With r²SCAN, we obtain for SrAgO₂ in No. 123 a density of states within about 0.4 eV of the Fermi level of 0.153 states/eV per atom, a shear modulus (Hill average) of 52.95 GPa, a Young's modulus (Hill average) of 136.1 GPa, an elastic constant C11 of 277.4 GPa, an elastic constant C12 of 113.9 GPa and an elastic constant C13 of 28.51 GPa.
With rVV10, we obtain for NbW3Se5Te3 in P3m1 (+1.5% uniaxial strain along [0001]) a density of states within about 0.4 eV of the Fermi level of 0.291 states/eV per atom, an energy relative to the unstrained cell of 0.839 meV/atom and a uniaxial stress, positive in tension of 0.714 GPa.
With r²SCAN, we obtain for Ir₃PtPd₃Al in No. 15 (in the Ni₃PtPd₃Al lattice) a density of states within about 0.4 eV of the Fermi level of 0.837 states/eV per atom.
With GGA-PBEsol, we obtain for substitutional Mn on the Cu site (MnCu) in CoCuSn₄ in No. 123 (1 out of 4) a density of states within about 0.4 eV of the Fermi level of 0.504 states/eV per atom, a spin polarisation near the Fermi level of -8.34 % and a largest spin moment on one atom of 2.558 μB.
With GGA-PBEsol, we obtain for LaZrNi₂Ge₂ in No. 164 a density of states within about 0.4 eV of the Fermi level of 0.602 states/eV per atom.
With r²SCAN, we obtain for EuCa6 in R-3 a density of states within about 0.4 eV of the Fermi level of 1.412 states/eV per atom, a spin polarisation near the Fermi level of 24.28 % and a largest spin moment on one atom of 7.357 μB.
Calculations on NbCo₃NiAg in No. 160 with GGA-PBEsol yield a density of states within about 0.4 eV of the Fermi level of 1.112 states/eV per atom, a spin polarisation near the Fermi level of -39.83 % and a largest spin moment on one atom of 0.869 μB.
Calculations on a neutral interstitial N atom (Nᵢ) in CaPdIn₅ in No. 123 (calculated in a cell of 28 atoms) with GGA-PBEsol yield a density of states within about 0.4 eV of the Fermi level of 0.372 states/eV per atom.
With GGA-PBEsol, we obtain for Pd substituting for Ni (4-fold site) in Ca2Ni3GaSi4 in C222 (1 in 9) (remark: doubtful: it relaxed to a cell whose proportions differ from the given one's by over 8%) a density of states within about 0.4 eV of the Fermi level of 0.382 states/eV per atom.
With r2SCAN-L, we obtain for PuGaSn in No. 191 (superlattice period 1 + 1) a density of states within about 0.4 eV of the Fermi level of 1.252 states/eV per atom, a spin polarisation near the Fermi level of 61.89 % and a largest spin moment on one atom of 5.395 μB.
With r²SCAN, we obtain for Ti5NbC2N4 in Amm2 a density of states within about 0.4 eV of the Fermi level of 0.425 states/eV per atom.
Calculations on a neutral vacancy on the Mo sublattice (VMo) (site 2 of 3) in TaMo₃SSe₇ in No. 156 (calculated in a cell of 36 atoms) with optB88-vdW yield a density of states within about 0.4 eV of the Fermi level of 0.444 states/eV per atom.